First-principles data

compound, method, remark, result
"hexagonal WSe2(0001) covered by orthorhombic CsS(010), lattice match 2", r2SCAN+rVV10, -, work of separation 0.267 J/m²; shortest distance across 3.08 Å; interface dipole -0.388 eV
hexagonal MoSe2(0001) covered by cubic Cu3Au(111), r2SCAN+rVV10, this method failed a lab check: work of separation, work of separation 0.74 J/m²
hexagonal CdS(10-10) covered by monoclinic XeF3(010), r2SCAN+rVV10, -, work of separation 0.24 J/m²; shortest distance across 2.41 Å; interface dipole -0.39 eV
orthorhombic PdS2(001) covered by tetragonal LaCuOSe(102), r2SCAN+rVV10, -, work of separation 0.63 J/m²; shortest distance across 2.42 Å; interface dipole -0.78 eV
orthorhombic CsS(101) covered by TiO2(101) (I4_1/amd), r2SCAN+rVV10, -, work of separation 0.668 J/m²; shortest distance across 2.53 Å; interface dipole 3.67 eV
Fm-3m NdTe(100) on R-3 In6WO12(11-20), r2SCAN+rVV10, this method failed a lab check: work of separation, work of separation 1.91 J/m²
"cubic CoAl(100) covered by face-centered cubic Pt(100), lattice match 4", r2SCAN+rVV10, -, work of separation 5.46 J/m²; shortest distance across 2.38 Å; contact potential 1.79 eV
Cmcm CaSO4(100) on R-3m Ge4As2Te7(0001), r2SCAN+rVV10, -, work of separation 0.247 J/m²; shortest distance across 3.24 Å; interface dipole 0.0672 eV
tetragonal Cu2CdSiTe4(110) covered by rhombohedral Sb(0001), r2SCAN+rVV10, this method failed a lab check: work of separation, work of separation 0.35 J/m²
Fddd RuAl2(001) on Fm-3m Rb2O(111), r2SCAN+rVV10, -, work of separation 0.56 J/m²; shortest distance across 3.39 Å; interface dipole 2.98 eV
rhombohedral BaTiO3(11-20) covered by cubic RbF(100), r2SCAN+rVV10, -, work of separation 0.394 J/m²; shortest distance across 2.59 Å; interface dipole -1.95 eV
tetragonal MnO2(110) covered by tetragonal CuAlSe2(101), r2SCAN+rVV10, -, work of separation 1.65 J/m²; shortest distance across 1.80 Å; interface dipole -1.78 eV
R-3m Th3N4(0001) on F-43m CdTe(110), r2SCAN+rVV10, -, work of separation 0.464 J/m²; shortest distance across 2.25 Å; interface dipole 0.0947 eV
rhombohedral MoS2(0001) covered by trigonal Sb2Te(0001), r2SCAN+rVV10, this method failed a lab check: work of separation, work of separation 0.28 J/m²
"R-3 CaSnO3(01-12) on P63mc InN(10-10), fit 2", r2SCAN+rVV10, -, work of separation 1.40 J/m²; shortest distance across 2.13 Å; interface dipole -0.685 eV
"hexagonal Nb2AlC(10-10) covered by hexagonal NbSe2(0001), lattice match 3", r2SCAN+rVV10, -, work of separation 1.38 J/m²; shortest distance across 2.59 Å; contact potential 1.68 eV
rhombohedral InSe(0001) covered by orthorhombic ZrTe5(010), r2SCAN+rVV10, this method failed a lab check: work of separation, work of separation 0.19 J/m²
Fm-3m ScS(100) on Fm-3m ScAs(100), r2SCAN+rVV10, -, work of separation 0.772 J/m²; shortest distance across 2.86 Å; contact potential -1.50 eV
tetragonal LaCuOSe(102) covered by cubic CaS(100), r2SCAN+rVV10, -, work of separation 0.994 J/m²; shortest distance across 2.28 Å; interface dipole -0.333 eV
I4/mmm ZrH2(101) on P63/mmc Ti3Al(10-10), r2SCAN+rVV10, -, work of separation 3.08 J/m²; shortest distance across 1.85 Å; contact potential 0.275 eV
M'-type GdTaO4(001) covered by cubic KMgF3(110), r2SCAN+rVV10, -, work of separation 1.34 J/m²; shortest distance across 2.06 Å; interface dipole -0.633 eV
"half-Heusler LiAlGe(110) covered by t-HfO2(001), lattice match 2", r2SCAN+rVV10, -, work of separation 1.20 J/m²; shortest distance across 1.76 Å; interface dipole -0.435 eV
rhombohedral LaCuO2(01-12) covered by CrB-type NiB(110), r2SCAN+rVV10, this method failed a lab check: work of separation, work of separation 1.74 J/m²
orthorhombic SrH2(100) covered by orthorhombic Ru5Si3(110), r2SCAN+rVV10, this method failed a lab check: work of separation, work of separation 2.27 J/m²